Computed values

Calculations on a substitutional Li impurity at the Sn site (LiSn) in α-SnO (P4/nmm) with HSE06 yield a transition level above valence band (0/-1) of 0.11 eV.
Calculations on the N–Ga complex (NO–GaZn) in zincite (ZnO) with r²SCAN yield a transition level above valence band (+1/0) of -0.09 eV.
Calculations on an O vacancy (VO) in InGeO₃ (P3̄1m) with HSE06 yield a transition level above valence band (+2/+1) of 1.20 eV, a transition level below conduction band (+2/+1) of 1.54 eV, a transition level above valence band (+1/0) of 1.26 eV and a transition level below conduction band (+1/0) of 1.47 eV.
Calculations on a substitutional F impurity at the O site (FO) in tetragonal TiPbO₃ (Wyckoff 1b, (x, y, z) = (0.5, 0.5, 0.84)) with HSE06 (remark: further charges may be stable) yield a transition level above valence band (+1/0) of 2.35 eV and a transition level below conduction band (+1/0) of 0.77 eV.
With r2SCAN with HSE06 band edges, we obtain for a substitutional Al impurity at the Zn site (AlZn) in ZnCaO₂ (Pna2₁) a transition level above valence band (+1/0) of 3.77 eV and a transition level below conduction band (+1/0) of 0.07 eV.
With r2SCAN with HSE06 band edges, we obtain for a substitutional C impurity at the O site (CO) in HgNa₂O₂ (I4/mmm) a transition level above valence band (+2/+1) of 0.28 eV, a transition level below conduction band (+2/+1) of 2.68 eV, a transition level above valence band (+1/0) of 1.37 eV and a transition level below conduction band (+1/0) of 1.59 eV.
With r2SCAN with HSE06 band edges, we obtain for a Ge self-interstitial (Geᵢ) in Bi₁₂GeO₂₀ (I23) a transition level above valence band (+4/+2) of 1.37 eV, a transition level below conduction band (+4/+2) of 2.26 eV, a transition level above valence band (+2/0) of 3.21 eV and a transition level below conduction band (+2/0) of 0.41 eV.
Calculations on interstitial Al in Rb2NaAl6F21 (C2) with r2SCAN with HSE06 band edges (remark: By its imaginary polar vibration the perfect crystal would distort at 0 K, and these numbers are for the undistorted form) yield a transition level above valence band (+1/0) of 7.51 eV and a transition level below conduction band (0/-1) of 0.10 eV.
Calculations on a substitutional Cr impurity at the Cu site (CrCu) in CuBSe₂ (Pna2₁) with r2SCAN with HSE06 band edges (remark: further charges may be stable) yield a transition level above valence band (+1/0) of 0.67 eV and a transition level below conduction band (+1/0) of 1.93 eV.
Calculations on a substitutional F impurity at the O site (FO) in C₈H₈O₂ (P2₁/c) (Wyckoff 4e, x = 0.11, y = 0.05, z = 0.87) with r2SCAN+rVV10 with HSE06 band edges yield a transition level above valence band (+1/-1) of 1.84 eV and a transition level below conduction band (+1/-1) of 1.85 eV.
Calculations on a Li vacancy (VLi) in ScLi₂IO₆ (R3) (at (0, 0, 0.49), Wyckoff 3a) with HSE06 (remark: further charges may be stable) yield a transition level above valence band (+1/0) of 0.44 eV, a transition level below conduction band (+1/0) of 4.22 eV, a transition level above valence band (0/-1) of 0.76 eV and a transition level below conduction band (0/-1) of 3.91 eV.
With DD-RSH-CAM, we obtain for a substitutional Pm impurity at the Na site (PmNa) in NbLaNaKO₅ (P4/nmm) (remark: further charges may be stable; 4f levels left out) a transition level above valence band (+2/+1) of 5.52 eV, a transition level below conduction band (+2/+1) of 1.24 eV, a transition level above valence band (+1/0) of 6.02 eV, a transition level below conduction band (+1/0) of 0.75 eV, a transition level above valence band (0/-2) of 6.44 eV and a transition level below conduction band (0/-2) of 0.32 eV.